First-principles data

Compound; Symmetry; System; Method; Remark; Formation enthalpy [eV]
Sc5PS4; #71; neutral native S interstitial, 30-atom cell, from the pure elements; PET-MAD-S 1.6 (machine-learned potential); -; 2.77
GdTa3O9; #12; neutral O vacancy, site 8j at 0.09 0.21 0.57, O-rich; r²SCAN; -; 5.34
ordered In0.8Ga0.2N; #44; neutral native In interstitial, 30-atom cell, from the pure elements; HSE06; doubtful: it includes the strain energy of another functional's geometry; 6.00
CdUO4; Cmmm; neutral O vacancy, O-rich; r²SCAN; -; 3.74